DFT results

Compound, Space group, Functional, Remark, Result
Ti3TaSi2Ge2, Pmmm, PBEsol, -, unit cell volume (8 atoms) 121.4 Å³; volume per atom 15.18 Å³
Lu₃ScAl₈, "R3m, rhombohedral", r²SCAN, -, "unit cell volume (hexagonal axes, Z = 3) 676.4 Å³; volume per atom 18.79 Å³"
K₃PS₃, "R3m, rhombohedral", MS0, -, unit cell volume (hexagonal axes) 589.8 Å³; number of formula units Z 3
IrSeSO8, Cm, MACE-MPA-0+D3(BJ) (machine-learned potential), -, unit cell volume 333.7 Å³; number of formula units Z 2; volume per atom 15.17 Å³
Na₂Cu₂ZrS₄, "C2/m, monoclinic", r²SCAN, -, unit cell volume 333.0 Å³; number of atoms in the cell 18
CaTi2SnO6, Pmm2, r²SCAN, -, unit cell volume (Z = 1) 131.9 Å³
PtMo3Te2Se6, Pm, rVV10, -, unit cell volume (Z = 1) 276.9 Å³
ScPd₈, "I4/mmm, tetragonal", PBEsol, -, unit cell volume (18 atoms) 267.8 Å³
ZnB₂ZrO₆, "R3̄, rhombohedral", MACE-MPA-0 (machine-learned potential), -, unit cell volume (hexagonal axes) 310.5 Å³; number of atoms in the cell 30; volume per atom 10.35 Å³
BiSbSTe2, R3m, PET-OMAD-S+D3(BJ) (machine-learned potential), -, "unit cell volume (hexagonal axes, 15 atoms) 417.9 Å³"
CuNiAuZn, F-43m, PET-OMat-S (machine-learned potential), -, unit cell volume (16 atoms) 218.3 Å³; volume per atom 13.65 Å³
CsMg₄Sb₃, "P4/mmm, tetragonal", rSCAN, -, unit cell volume 259.3 Å³; number of formula units Z 1; volume per atom 32.41 Å³
LiLaTi2O6, I-42m, PBEsol, -, unit cell volume (20 atoms) 222.8 Å³
In₂ScGaO₆, "P6̄m2, hexagonal", MACE-MPA-0 (machine-learned potential), -, unit cell volume (Z = 1) 126.3 Å³
La2Ni2Ga, C2/c, r²SCAN, -, unit cell volume 409.0 Å³; number of formula units Z 4
MgMnIrPt, "F4̄3m, cubic", HSEsol, not the ground state, unit cell volume 231.6 Å³; number of formula units Z 4; volume per atom 14.48 Å³
Zn₄HfGeO₈, "C2/m, monoclinic", SevenNet-l3i5+D3(BJ) (machine-learned potential), -, unit cell volume (Z = 2) 317.5 Å³; volume per atom 11.34 Å³
Co₅Te₆, "R3̄, rhombohedral", HSE06, "doubtful: a missing or small moment may come from starting with too little spin, or none", unit cell volume (hexagonal axes) 615.5 Å³; number of atoms in the cell 33
SrPb₂UO₈, "Cmmm, orthorhombic", r²SCAN, -, unit cell volume 368.9 Å³; number of formula units Z 2
NbO-type molybdenum mononitride, -, r²SCAN, -, unit cell volume 68.64 Å³; number of atoms in the cell 6
Cs₂SmReN₄, "Pmn2₁, orthorhombic", r²SCAN, -, unit cell volume (32 atoms) 702.7 Å³
Mg₃Pd₂Au, "P4/mmm, tetragonal", r²SCAN, -, unit cell volume (6 atoms) 97.86 Å³; volume per atom 16.31 Å³
Zn₄B₂O₇, "C2, monoclinic", r²SCAN, -, unit cell volume 1012 Å³; number of atoms in the cell 78
ZrPt₅Sb, "P4/mmm, tetragonal", r2SCAN+SOC, -, unit cell volume 123.8 Å³; number of atoms in the cell 7
SbInP₂, "Cm, monoclinic", PET-OMat-S (machine-learned potential), -, unit cell volume 605.4 Å³; number of atoms in the cell 24
BaIn₂O₄, "P6₃22, hexagonal", r²SCAN, -, unit cell volume 269.9 Å³; number of formula units Z 2
Th₂(CN₂)N₂, "P3̄m1, trigonal", HSE06, -, unit cell volume 113.9 Å³; number of atoms in the cell 7; volume per atom 16.27 Å³
Mo₃Cr₅, "Cmmm, orthorhombic", r²SCAN, -, unit cell volume 217.8 Å³; number of atoms in the cell 16
IrPtCoAl3, P4mm, PET-OMat-S (machine-learned potential), -, unit cell volume (6 atoms) 80.33 Å³
MgLa₂, "Cmcm, orthorhombic", PBEsol, -, unit cell volume (12 atoms) 379.0 Å³
Ti₂HfC, "P6₃/mmc, hexagonal", r2SCAN+SOC, -, unit cell volume (Z = 2) 122.4 Å³; volume per atom 15.30 Å³
lithium hexafluorostannate, "Immm, orthorhombic", PBE, -, unit cell volume (18 atoms) 302.6 Å³